1. enargite Cu₃AsS₄: r2SCAN total spin moment 0.00 μB per formula unit
2. Dy3Au3Bi4 [I-43d]: r2SCAN (remark: 4f moments left out) total spin moment 0.00 μB per formula unit
3. rhombohedral Mn₃Na₂Cl₈ [R3̄m]: PBE total spin moment 0.00 μB per formula unit
4. cubic Re₂Nb₂Ba₃O₁₂ [Pn3̄m]: HSE06 (remark: the magnetic order is undecided) total spin moment 0.00 μB per formula unit
5. 1T-vanadium(IV) sulfide: r2SCAN+D3(BJ) total spin moment 0.98 μB per formula unit
6. Sr3Co2O5Cl2 [Ccce]: r2SCAN+U total spin moment 0.00 μB per formula unit
7. tetragonal Al₅Pd₄Co [P4/mmm]: PBEsol total spin moment 0.64 μB per formula unit
8. hexagonal BePt₃Pd₃Te₂ [P6̄2m]: r2SCAN total spin moment 0.00 μB per formula unit
9. tetragonal RuHfSr₂O₆ [P4/mmm]: PBE (remark: doubtful; another spin order may be lower) total spin moment 2.03 μB per formula unit
10. rhombohedral GeS (germanium(II) sulfide) [R3m]: PBE total spin moment 0.00 μB per formula unit
11. cubic Ca₄Sb₃ [I4̄3d]: r2SCAN+rVV10 total spin moment 0.00 μB per formula unit
12. monoclinic In₅HgBr₆ [C2/m]: r2SCAN+rVV10 total spin moment 0.00 μB per formula unit
13. rhombohedral OsCsBr₆ [R3̄m]: PBEsol (remark: another spin order may be lower) total spin moment 3.00 μB per formula unit
14. trigonal Sn₃HgCa₂As₂Se₂ [P3̄m1]: r2SCAN+rVV10 total spin moment 0.00 μB per formula unit
15. cubic Tc₂TaTi [Fm3̄m]: r2SCAN total spin moment 0.00 μB per formula unit
16. USb [Pm-3m]: MGGAC total spin moment 3.00 μB per formula unit
17. cubic V₂CuO₄ [Fd3̄m]: r2SCAN total spin moment 3.00 μB per formula unit
18. tetragonal Al₄SiS₈ [I4̄m2]: r2SCAN total spin moment 0.00 μB per formula unit
19. Mn7AuN2 [P4/mmm]: r2SCAN total spin moment 16.92 μB per formula unit
20. orthorhombic Zn₃Rb₂Te₄ [C222]: HSE06 total spin moment 0.00 μB per formula unit
21. orthorhombic ReNbSi [Ima2]: r2SCAN total spin moment 0.00 μB per formula unit
22. NiIrCl6 [C2]: r2SCAN total spin moment 0.99 μB per formula unit
23. Ca3SbN [P63/mmc]: HSE06 total spin moment 0.00 μB per formula unit
24. cubic Co₃Na₅H₁₂ [Im3̄m]: PBE total spin moment 1.56 μB per formula unit